DFT results

crystal  space group  case  method  result
tetragonal WGeTa  I4mm  -  r²SCAN  elastic constant C13 157.8 GPa; elastic constant C33 413.8 GPa; elastic constant C44 63.18 GPa; Poisson's ratio (Hill average) 0.331; longitudinal speed of sound in a polycrystal 4.697 km/s; transverse speed of sound in a polycrystal 2.360 km/s
hexagonal YHg$_{2}$  P6/mmm  -  GGA-PBEsol  elastic constant C13 46.08 GPa; elastic constant C33 88.91 GPa; elastic constant C44 29.48 GPa; Poisson's ratio (Hill average) 0.300; longitudinal speed of sound in a polycrystal 3.247 km/s; transverse speed of sound in a polycrystal 1.736 km/s
trigonal YAlN$_{2}$  P3m1  biaxially strained by -1.5% in the (0001) plane  GGA-PBEsol  elastic constant C13 115.5 GPa; elastic constant C33 233.8 GPa; elastic constant C44 23.50 GPa; energy relative to the unstrained cell 3.617 meV/atom; mean in-plane stress, positive in tension -2.686 GPa; Poisson's ratio (Hill average) 0.377
Ag2CuAl  P3m1  -  r²SCAN  elastic constant C13 78.65 GPa; elastic constant C33 194.8 GPa; elastic constant C44 33.97 GPa; Drude plasma energy (mean over directions) 7.141 eV; Drude plasma energy (in the basal plane) 7.203 eV; Drude plasma energy (along c) 7.016 eV